According to r2SCAN, SrRhF$_6$ (R-3) (remark: doubtful: two programs disagree under PBEsol) has a ρ of 4.083 g/cm3, a unit cell dimension a of 5.325 Å and a c of 15.13 Å.
According to r2SCAN, La2Au2Zn15 (R-3m) has a density of states at the Fermi energy including spin-orbit interaction of 0.34 per eV per atom.